Simulation summary

r²SCAN run on rhombohedral CuHPO₄ (space group R3̄), at 300 kelvin finished: lattice thermal conductivity in 100 nm grains = 2.0 W/(m K), isochoric heat capacity = 2.12 MJ/(m³ K)